DFT results

BN (P6₃/mmc, #194), temperature: 300, bands: hse06, carriers: holes, doping: 19 | AMSET (r2SCAN's bands fitted to HSE06's, with spin-orbit coupling) | 1/τ_POP (holes, pure crystal, 300 K): 1.4 per ps | AMSET-predicted Seebeck coefficient α at nh = 10¹⁹ cm⁻³ and T = 300 K: 547 μV K⁻¹